Q: What does r2SCAN+U+rVV10 give for CuMg2Cl6 in C2/m?
A: The quadrupole coupling size (Mg) is 3.59 MHz and the highest NQR line (Mg) is 1.05 MHz.

Task: estimate the r2SCAN+rVV10 result for trigonal Bi2In2Te5 in #164.
Answer: quadrupole coupling size (In) 70.8 MHz and highest NQR line (In) 11.8 MHz

Task: estimate the r2SCAN meta-GGA result for double perovskite Sr2CuTeO6.
Answer: quadrupole coupling size (Cu) 90.5 MHz, highest NQR line (Cu) 45.2 MHz, field gradient Vzz (Te) -8.41 ×10²¹ V/m² and field gradient's asymmetry (Te) 0.01

Task: estimate the r2SCAN meta-GGA result for Sc3Ni6In2 in Im-3m.
Answer: quadrupole coupling size (Ni) 8.97 MHz, highest NQR line (Ni) 4.78 MHz, field gradient Vzz (In) 6.76 ×10²¹ V/m², field gradient's asymmetry (In) 0.00, quadrupole coupling size (In) 126 MHz and highest NQR line (In) 21.0 MHz